{"formula": "tetragonal BaSiCl5F", "sg": "I4mm, no. 107", "xc": "DFT-r2SCAN", "remark": "doubtful: two programs disagree under PBEsol", "mean distance from F to its nearest neighbour [Å]": 1.678}